Computed values

According to mBEEF, CrFe₂Ni₅ [I4/mmm] has a D(E) averaged from about 0.4 eV below to about 0.4 eV above EF of 0.829 states/eV per atom, a spin polarization around the Fermi energy of -3.15 % and a maximum local spin moment of 2.838 μ_B. According to r2SCAN, AgCr₄GaSe₈ [F4̄3m] has a modulus of rigidity (G) of 30.3 GPa, a modulus of elasticity of 80.0 GPa, a Poisson's ratio ν of 0.32, a D_calc of 5.60 g cm⁻³, a K of 74.3 GPa and a universal anisotropy index A^U of 0.27. According to r2SCAN, NbSbV₂ [Ama2] (remark: With all its spins parallel, the crystal lies 1.7 meV per spin above this order in r2SCAN, which is far less than in the model. So its spins don't follow the model, and none of these values can be relied on) has a paramagnetic Curie–Weiss temperature of -25 K. At the r2SCAN level, K₃O₇ScSi₂ [P6₃/mmc] (at 300 K) shows a frequency at which the normalised accumulated lattice thermal conductivity reaches 50% of 118 cm-1 and a frequency at which the normalised accumulated lattice thermal conductivity reaches 90% of 361 cm-1. At the r²SCAN with HSE06 band edges level, N on O's site in Lu(SeO3)F [P21/m] (site 2e at 0.08 0.25 0.47) shows a (0/1+) defect level above the top of the valence band of 1.84 eV, a (0/1+) defect level below the bottom of the conduction band of 3.58 eV, a (1−/0) defect level above the top of the valence band of 2.37 eV and a (1−/0) defect level below the bottom of the conduction band of 3.04 eV. At the r²SCAN+rVV10 level, Nb2Se2ICl [Imm2] shows an avg. Bader charge (Nb) of 1.37 e, an avg. Bader charge (Se) of -0.78 e, an avg. Bader charge (I) of -0.48 e and an avg. Bader charge (Cl) of -0.70 e. Experimentally, unstrained LaO (NaCl type, Fm-3m) has a band gap of 0 eV (metallic, no gap). At the r2SCAN level, rock-salt lanthanum monoxide (-3% biaxial strain in the (001) plane) shows a theoretical band gap of 0.0 eV. At the r2SCAN level, P₄VW [Cm] (remark: metallic, and in good metals electrons carry most of the heat) shows a Pugh's ratio B/G of 1.35, a longitudinal sound velocity vL of 6.97 km s⁻¹, a shear sound velocity of 4.26 km s⁻¹, a mean sound velocity vm of 4.70 km s⁻¹, a Debye characteristic temperature of 577 K and a lower limit of lattice thermal conductivity of 1.5 W m-1 K-1.